| Formula | Symmetry | Theory | Result |
|---|---|---|---|
| Na2MgPb | P4/nmm, #129 | r²SCAN | volume of the conventional unit cell (8 atoms) 202.4 Å³ |
| ZrCuSiAs-type LaMnAsO | P4/nmm | r2SCANh | volume of the unit cell 155.7 Å³; number of formula units Z 2 |
| Sr2FeH6 | Fm-3m, #225 | r²SCAN | cell volume V (Z = 4) 406.6 Å³; volume per atom 11.29 Å³ |
| Na3NO4 | R3c | r²SCAN | conventional cell volume (hexagonal axes) 541.4 Å³; number of formula units Z 6 |
| HfTiW2Si4 | Pmmm, #47 | HSE | volume of the conventional unit cell (8 atoms) 119.4 Å³ |
| Sr4CaS5 | I4/mmm, #139 | WC | unit-cell volume 521.5 Å³; number of formula units Z 2; volume per atom 26.08 Å³ |
| NaTaN2 | R-3m, #166 | r2SCAN+rVV10 | unit-cell volume (hexagonal axes, 12 atoms) 141.2 Å³ |
| SnMoS4 | R3m, #160 | HSE06+D3(BJ) | unit cell volume (hexagonal axes, 18 atoms) 339.2 Å³; volume per atom 18.85 Å³ |
| HfTiSiGe | P21/m, #11 | r²SCAN | cell volume (8 atoms) 131.6 Å³; volume per atom 16.44 Å³ |
| K6NiSi2O8 | P-1 | r2SCAN+U | conventional cell volume (17 atoms) 284.8 Å³ |
| CaMnRuP2 | F222, #22 | PET-OMat-S (machine-learned potential) | cell volume V (20 atoms) 314.0 Å³ |
| SrZn2Si2N | Fmmm | HSE | volume of the conventional unit cell 418.2 Å³; number of formula units Z 4; volume per atom 17.42 Å³ |
| HgCd5Se5Te | Cm, #8 | PET-MAD-S 1.6 (machine-learned potential) | unit-cell volume (Z = 2) 720.6 Å³; volume per atom 30.02 Å³ |
| PbSiCSn | R3m | DFT-LDA | conventional cell volume (hexagonal axes, 24 atoms) 479.9 Å³ |
| LiGdAg3Ir3(SO4)8 | C2, #5 | r²SCAN | unit cell volume (96 atoms) 1185 Å³ |
| KCu3SSe | P3m1, #156 | PET-OMAD-S (machine-learned potential) | unit cell volume 142.5 Å³; number of atoms in the cell 6 |
| ordered SnSe0.5S1.5 | R-3m, #166 | DFT-LDA | volume of the unit cell (hexagonal axes, 36 atoms) 823.7 Å³ |
| Sc3InN4 | Pm-3m | DFT-LDA | unit cell volume (8 atoms) 90.58 Å³ |
| HfNbGa | P4/nmm | r²SCAN | volume of the unit cell (6 atoms) 110.9 Å³ |
| WIr3O8 | R-3, #148 | GGA-PBEsol | conventional cell volume (hexagonal axes, 36 atoms) 350.6 Å³; volume per atom 9.739 Å³ |
| CaSnSe2 | P4/mmm, #123 | optB88-vdW | unit cell volume (Z = 1) 109.8 Å³ |
| CeNi | Pm-3m, #221 | MACE-MPA-0 (machine-learned potential) | unit-cell volume 39.37 Å³; number of atoms in the cell 2 |
| zinc blende Si0.5Ge0.5 | - | r2SCAN+rVV10 | cell volume (8 atoms) 170.4 Å³; volume per atom 21.30 Å³ |
| K4BeP2 | R-3m, #166 | r2SCAN+rVV10 | unit cell volume (hexagonal axes) 663.2 Å³; number of atoms in the cell 21 |